Computed values

Ag4InAl2 in P3m1, #156 by r²SCAN => Im ε_inter at ħω = 3 eV 8.3, Im ε_inter at ħω = 5 eV 2.9
MgNiIrAl in F-43m by r²SCAN => real dielectric function ε_1(633 nm) -8.0, imaginary dielectric function ε_2(633 nm) 15
Zn4OF6 in P6_3mc, #186 by r²SCAN => shear modulus of elasticity 34.4 GPa, modulus of elasticity 95.0 GPa, Poisson's ratio 0.38, crystallographic density D_x 5.72 g/cm³, inverse volume compressibility 132 GPa, universal anisotropy index (5G_V/G_R + K_V/K_R − 6) 0.32
Ba2AlCr2F11 in P32 by r²SCAN+U => compression modulus 58 GPa
(100)-oriented MnCoGa surface in I4mm, #107, 5.9 Å thin film by HSE => calculated bandgap 0.00 eV
LiCa7Ge3H3 in Pnma, #62, hydrogen vacancy (VH), multiplicity 4, Wyckoff letter c, fractional position 0.25, 0.25, 0.04 by DD-RSH-CAM => trap level E_t − E_v (+1/0) 0.57 eV, donor ionization energy (+1/0) 0.67 eV, acceptor ionization energy (0/-1) 1.16 eV, trap depth E_c − E_t (0/-1) 0.08 eV
Ta2W5Mo in Pbam by r²SCAN => average Bader charge of Ta 0.77 e, average Bader charge of W -0.27 e, average Bader charge of Mo -0.17 e
TlTa12S8 in C2, #5 by r²SCAN => cell volume per atom 20.8 Å^3/atom